{"formula": "I4/mcm CuAl2(110) on F-43m GaSb(110)", "xc": "r2SCAN+rVV10", "minimum distance across the interface d_min [Å]": 2.62, "interfacial dipole energy [eV]": 0.28}
{"formula": "orthorhombic RuB2 (110)/monoclinic MgMoO4 (110)", "xc": "r2SCAN+rVV10", "minimum distance across the interface d_min [Å]": 1.46, "interfacial dipole energy [eV]": 1.14}